1. WLiCsO₄ (I-4): HSE06 hybrid DFT E_f -2.28 eV per atom
2. Ti4RhAu (P4/mmm): r²SCAN+SOC E_f -0.53 eV per atom
3. SnPdSe₄ (C2/m), freestanding sheet, N = 2 layers: rVV10 energy of cleavage 0.52 J m-2
4. Ca₃BiN (110) with a NiSi₂ (110) overlayer: r²SCAN+rVV10 smallest cross-interface atomic separation 2.63 angstrom
5. Ta2RuPtSn2 (I-42d), Sn vacancy: r²SCAN with HSE06 band edges (remark: further charges may be stable) zero-phonon energy for electron capture at a centre of charge +1 0.83 eV, lattice relaxation energy for electron capture by the +1 charge state 0.10 eV, photoluminescence peak energy for radiative recombination of a conduction-band electron with the defect in charge state +1 0.73 eV, emission bandwidth at room temperature for electron capture by a center of charge +1 0.17 eV
6. SnRu₂Mg₂ (P4/mbm): r2SCAN meta-GGA Ru local moment 0.31 Bohr magnetons
7. Pd₂CoTe₂ (Ibam), double counting: fixed, bands: r2scan, kelvin: 600: r²SCAN+DMFT at 600 K with a fixed double counting, paramagnetic DMFT bandgap E_g in the PM phase 0.0 eV, ratio of the DMFT effective mass to the band mass 1.21, γ per formula unit (DMFT) 5.3 mJ/(mol K²), maximum persistent local moment μ_loc (one Cartesian component, paramagnetic DMFT) 0.13 Bohr magnetons, largest DMFT instantaneous local moment m_inst along the spin quantisation axis 1.41 Bohr magnetons
8. Cu₄Pd₄Ni (I4/mmm): r2SCAN meta-GGA Pd quadrupolar coupling magnitude 49.8 MHz, highest pure quadrupole resonance frequency of palladium 14.0 MHz, V_zz(Cu) 1.47 ×10²¹ V/m², Cu-site field-gradient asymmetry parameter 0.39, Cu quadrupolar coupling magnitude 7.82 MHz, highest pure quadrupole resonance frequency of copper 4.01 MHz
9. La₄AsN₂Te₂ (C2/m): r²SCAN+rVV10 4p-projected electron count per As site in the occupied bands 3.6, band center ε_4p − E_VBM of occupied As states -1.36 eV, 2p-projected electron count per N site in the occupied bands 3.8, band center ε_2p − E_VBM of occupied N states -1.47 eV, 5s-projected electron count per Te site in the occupied bands 1.7, band center ε_5s − E_VBM of occupied Te states -10.15 eV
10. RbInNpCl6 (P42nm): r²SCAN+U total magnetic moment per atom 0.33 Bohr magnetons per atom
11. CaBa₂Sb₂ (P-3m1): HSE06 hybrid DFT average electron effective mass 0.39 mₑ
12. Cu₄CdZnO₆ (Pmm2): DFT (PBEsol) (remark: doubtful) cell parameter a 3.922 angstrom, c-axis length 3.415 angstrom
13. melt-quenched amorphous Ge–Se (31 at.% Ge and 69 at.% Se): a learned potential ρ 3.882 g/cm3, atomic density (N) 30.357 atoms/nm³, average coordination number 2.628
14. ZnO (F-43m), uniaxial strain ε = +1.5% along [001]: DFT (PBEsol) energy relative to the unstrained structure 0.393 meV per atom, stress along the uniaxial loading direction (positive for tension) 0.861 GPa
15. MoScSr₂O₆ (P2₁/c): r²SCAN+U elastic stiffness C46 6.7 GPa
16. ScY₂Rb₃Te₆ (C2/m): HSE06 hybrid DFT computed E_gap 1.86 eV